Pt8GeSi7 (Pm) by DFT-PBEsol => volume of the unit cell 240.9 Å³, number of formula units Z 1